DFT results

The (100) surface of Sr3SiO [Pnma] (14.1 Å film) was studied in BEEF-vdW, where its surface electron affinity equals 2.1 eV.